DFT results

Ba7Cr(O2)8 in Cm by PBE0 => calculated VBM–CBM gap 4.75 eV
Ca₀.₆₂₅La₀.₃₇₅VO₃ in #62, random solid solution by r2SCAN+U => site-averaged size of the atomic-sphere spin moment on vanadium 1.03 μ_B
ordered WSe₁.₅S₀.₅ in #187 by HSE06 + spin-orbit coupling => intrinsic carrier density at 600 K 3.3e+16 cm⁻³, intrinsic carrier density at 900 K 6.9e+17 cm⁻³
alpha-ZrI₂ by r2SCAN+rVV10 shifted to the HSE06 gap => calculated blueshift of the absorption onset from the bandgap 0.20 eV, photon energy at which the direct absorption coefficient reaches 10 μm⁻¹ 0.98 eV, α_direct at λ = 589 nm 14 per μm, ideal solar conversion efficiency of a 0.5 micron thick PV cell without phonon-assisted absorption 19.0 %
WMoIrCo in #47, on the lattice of WMoIrPt by DFT-LDA => magnetization M 0.00 μB per atom
Ca₂PdPt in #123 by r²SCAN => E_f -0.81 eV atom⁻¹
CaHfSi₂O₇ in #5 by r²SCAN => stiffness coefficient c46 24.0 GPa
MgTi₂Pt₉ in #123 by r²SCAN => E_f -0.88 eV atom⁻¹